| Formula | Symmetry | Method | Computed band gap Eg [eV] |
|---|---|---|---|
| AlO8VW2 | No. 13 | HSE06 | 1.47 |
| I4Nb2S3 | No. 5 | HSE06 | 1.49 |